Computed values

Q: What does phonons at Γ and the response to a field (r2SCAN+rVV10) give for Zn2BiSb3 (P41) (temperature: 600, bands: hse06, carriers: electrons, doping: 19)?
A: The total (electronic + ionic) dielectric constant passed to AMSET is 15.0 and the effective energy of the polar optical phonons is 16 meV.